DFT results

Pt3Bi4Te2 (platinum bismuth telluride) [P31m, no. 157]
functional: r²SCAN+rVV10
calculated electronic band gap of a single layer: 0.00 eV

KRhO2 (potassium rhodium oxide) [P63/mmc, no. 194]
functional: PET-OMAD-S (machine-learned potential)
lowest q = 0 optical phonon frequency ν_opt (minus sign if imaginary): 67.08 cm^-1
κ_l,avg (300 K): 32.60 W/(m K)
basal-plane (⊥ c) lattice thermal conductivity at T = 300 K: 45.20 W/(m K)
lattice contribution to the c-axis thermal conductivity at 300 K: 7.402 W/(m K)
direction-averaged lattice contribution to the thermal conductivity at 300 K with every element isotopically pure: 33.29 W/(m K)